{"formula": "ZnCd3Zr4Bi4", "sg": "I4mm", "xc": "PET-OMat-S (machine-learned potential)", "volume of the unit cell [Å³]": 606.9, "number of formula units Z": 2}
{"formula": "NaDyS2", "sg": "R-3m", "xc": "r2SCAN+rVV10", "volume of the unit cell (hexagonal axes, Z = 3) [Å³]": 266.4}
{"formula": "Sc2SnO", "sg": "Pnma", "xc": "r2SCAN+rVV10", "volume of the unit cell (16 atoms) [Å³]": 308.0}
{"formula": "CaAuF5", "sg": "P-1", "xc": "r2SCAN", "volume of the unit cell (7 atoms) [Å³]": 118.7}
{"formula": "TiNb3", "sg": "Immm", "xc": "r2SCAN", "volume of the unit cell (Z = 2) [Å³]": 142.1, "volume per atom [Å³]": 17.77}
{"formula": "ZrMoS4", "sg": "P-6m2", "xc": "GFN1-xTB (tight binding)", "remark": "doubtful: it relaxed to a cell whose proportions differ from the given one's by over 8%", "volume of the unit cell (6 atoms) [Å³]": 116.8}
{"formula": "Cr2PAs", "sg": "Pmn2_1", "xc": "PBE", "volume of the unit cell (8 atoms) [Å³]": 105.9}
{"formula": "Na3Bi2O6", "sg": "P2/c", "xc": "r2SCANh", "volume of the unit cell [Å³]": 634.0, "number of formula units Z": 4}